Computed values

Calculations on C1 Mo1 N2 Nb2 [P3m1] with PET-OMAD-S (machine-learned potential) yield a unit cell volume of 63.12 Å³ and a number of formula units Z of 1.
Calculations on Pr1 Pt1 Sn1 [P-62m] with DFT-r2SCAN yield a conventional cell volume (9 atoms) of 210.1 Å³ and a volume per atom of 23.34 Å³.